Calculated properties

Q: What does r²SCAN+rVV10 give for RhSb3S8 in R-3m?
A: The mean on-site force constant Φ$_{ii}$ of Rh is 275 N/m, the mean on-site force constant Φ$_{ii}$ of Sb is 163 N/m and the mean on-site force constant Φ$_{ii}$ of S is 104 N/m.

Q: What does r2SCAN meta-GGA give for Ni$_2$ZrSb in P6$_3$/mmc, hexagonal?
A: The mean on-site force constant Φ$_{ii}$ of Ni is 99 N/m, the mean on-site force constant Φ$_{ii}$ of Zr is 132 N/m and the mean on-site force constant Φ$_{ii}$ of Sb is 183 N/m.

Q: What does r2SCAN meta-GGA give for Pd$_2$ZrO$_6$ in P-31m, trigonal?
A: The mean on-site force constant Φ$_{ii}$ of Pd is 618 N/m, the mean on-site force constant Φ$_{ii}$ of Zr is 229 N/m and the mean on-site force constant Φ$_{ii}$ of O is 227 N/m.

Task: estimate the r2SCAN meta-GGA result for SrAgTeF in P4/nmm, tetragonal.
Answer: mean on-site force constant Φ$_{ii}$ of Ag 35 N/m, mean on-site force constant Φ$_{ii}$ of Sr 80 N/m, mean on-site force constant Φ$_{ii}$ of Te 83 N/m and mean on-site force constant Φ$_{ii}$ of F 60 N/m

Q: What does r2SCAN meta-GGA give for Ag$_4$TeS$_5$ in I4/m, tetragonal?
A: The mean on-site force constant Φ$_{ii}$ of Ag is 58 N/m, the mean on-site force constant Φ$_{ii}$ of Te is 131 N/m and the mean on-site force constant Φ$_{ii}$ of S is 64 N/m.

Task: estimate the r2SCAN meta-GGA result for Sr$_2$Pt(OH)$_8$ in P2$_1$/c, monoclinic.
Answer: mean on-site force constant Φ$_{ii}$ of Sr 116 N/m, mean on-site force constant Φ$_{ii}$ of Pt 757 N/m, mean on-site force constant Φ$_{ii}$ of O 372 N/m and mean on-site force constant Φ$_{ii}$ of H 260 N/m

Q: What does r²SCAN+rVV10 give for BaMn$_2$Sb$_2$ in I4/mmm, tetragonal?
A: The mean on-site force constant Φ$_{ii}$ of Ba is 41 N/m, the mean on-site force constant Φ$_{ii}$ of Mn is 88 N/m and the mean on-site force constant Φ$_{ii}$ of Sb is 106 N/m.

Task: estimate the r2SCAN meta-GGA result for cesium tetrafluoroaurate in Immm, orthorhombic.
Answer: mean on-site force constant Φ$_{ii}$ of Cs 34 N/m, mean on-site force constant Φ$_{ii}$ of Au 580 N/m and mean on-site force constant Φ$_{ii}$ of F 139 N/m

Q: What does r²SCAN+U give for PrCrTeO6 in P-31c?
A: The mean on-site force constant Φ$_{ii}$ of Pr is 161 N/m, the mean on-site force constant Φ$_{ii}$ of Cr is 393 N/m, the mean on-site force constant Φ$_{ii}$ of Te is 746 N/m and the mean on-site force constant Φ$_{ii}$ of O is 231 N/m.

Q: What does r²SCAN+rVV10 give for chloromagnesite (magnesium dichloride)?
A: The mean on-site force constant Φ$_{ii}$ of Mg is 99 N/m and the mean on-site force constant Φ$_{ii}$ of Cl is 80 N/m.

Task: estimate the r²SCAN+rVV10 result for AcHICl in R3m.
Answer: mean on-site force constant Φ$_{ii}$ of Ac 145 N/m, mean on-site force constant Φ$_{ii}$ of H 50 N/m, mean on-site force constant Φ$_{ii}$ of I 56 N/m and mean on-site force constant Φ$_{ii}$ of Cl 58 N/m

Task: estimate the r2SCAN meta-GGA result for Ca$_2$InOsO$_6$ in P2$_1$/c, monoclinic.
Answer: mean on-site force constant Φ$_{ii}$ of Ca 123 N/m, mean on-site force constant Φ$_{ii}$ of In 272 N/m, mean on-site force constant Φ$_{ii}$ of Os 622 N/m and mean on-site force constant Φ$_{ii}$ of O 193 N/m

Q: What does r²SCAN+rVV10 give for Ba$_3$SiO in Pnma, orthorhombic?
A: The mean on-site force constant Φ$_{ii}$ of Ba is 62 N/m, the mean on-site force constant Φ$_{ii}$ of Si is 50 N/m and the mean on-site force constant Φ$_{ii}$ of O is 58 N/m.

Q: What does r2SCAN meta-GGA give for defect chalcopyrite HgAl2Se4 in I-4?
A: The mean on-site force constant Φ$_{ii}$ of Hg is 68 N/m, the mean on-site force constant Φ$_{ii}$ of Al is 169 N/m and the mean on-site force constant Φ$_{ii}$ of Se is 129 N/m.

Task: estimate the r²SCAN+rVV10 result for SrAg$_2$SnSe$_2$S$_2$ in C2, monoclinic.
Answer: mean on-site force constant Φ$_{ii}$ of Ag 57 N/m, mean on-site force constant Φ$_{ii}$ of Sr 40 N/m, mean on-site force constant Φ$_{ii}$ of Sn 219 N/m, mean on-site force constant Φ$_{ii}$ of Se 104 N/m and mean on-site force constant Φ$_{ii}$ of S 108 N/m

Q: What does r2SCAN meta-GGA give for MgMoO$_4$·H$_2$O in P-1, triclinic?
A: The mean on-site force constant Φ$_{ii}$ of Mg is 154 N/m, the mean on-site force constant Φ$_{ii}$ of Mo is 995 N/m, the mean on-site force constant Φ$_{ii}$ of O is 337 N/m and the mean on-site force constant Φ$_{ii}$ of H is 279 N/m.